DFT results

compound & space group & system & theory & calculated bandgap [eV] \\
\hline
Ba3Hf2O9Sn & No. 123 & pressure: 1.5 GPa & HSE06@PBE & 4.39 \\